CuNCO (space group P2₁/m), +1.5% biaxial strain in the (001) plane by HSE06+D3 => distance from oxygen to the furthest atom in its first coordination sphere 1.179 Å, strain perpendicular to the (001) plane -1.469 %